First-principles data

amorphous-SiO2/mostly crystalline HfO2 interface with a layer of beryllium oxide | r²SCAN (remark: a learned potential made the glass) | thickness increment Δt 1.137 Å | excess energy per cation over the crystalline oxide 0.498 eV